DFT results

At the DFT-r2SCAN level, Mg2TaPt9 in P4/mmm shows an ε_2 at 3 eV excluding the intraband (Drude) term of 17 and an ε_2 at 5 eV excluding the intraband (Drude) term of 6.8.
At the DFT-r2SCAN level, Cu6Zn5Ga in Cmmm shows an ε_2 at 0.5 eV excluding the intraband (Drude) term of 30, an ε_2 at 0.75 eV excluding the intraband (Drude) term of 7.1, an ε_2 at 1 eV excluding the intraband (Drude) term of 2.9, an ε_2 at 1.25 eV excluding the intraband (Drude) term of 1.6, an ε_2 at 1.5 eV excluding the intraband (Drude) term of 1.1 and an ε_2 at 2 eV excluding the intraband (Drude) term of 3.9.
At the r2SCAN+rVV10 level, Li4Ba3Bi4 in Immm shows an ε_2 at 0.5 eV excluding the intraband (Drude) term of 1.2, an ε_2 at 0.75 eV excluding the intraband (Drude) term of 1.3, an ε_2 at 1 eV excluding the intraband (Drude) term of 2.2, an ε_2 at 1.25 eV excluding the intraband (Drude) term of 3.1, an ε_2 at 1.5 eV excluding the intraband (Drude) term of 3.7 and an ε_2 at 2 eV excluding the intraband (Drude) term of 4.4.
At the DFT-r2SCAN level, Ca2Pd2Zn15 in R-3m shows an ε_2 at 0.5 eV excluding the intraband (Drude) term of 152, an ε_2 at 0.75 eV excluding the intraband (Drude) term of 89, an ε_2 at 1 eV excluding the intraband (Drude) term of 67, an ε_2 at 1.25 eV excluding the intraband (Drude) term of 46, an ε_2 at 1.5 eV excluding the intraband (Drude) term of 27 and an ε_2 at 2 eV excluding the intraband (Drude) term of 15.